Computed values

Q: What does DFT (PBEsol) give for GaBSi4P2 (#82)?
A: The unit cell volume is 277.9 Å³, the number of atoms in the cell is 16 and the volume per atom is 17.37 Å³.

Task: estimate the DFT-LDA result for NiCoFe (#44).
Answer: unit cell volume 61.39 Å³ and number of atoms in the cell 6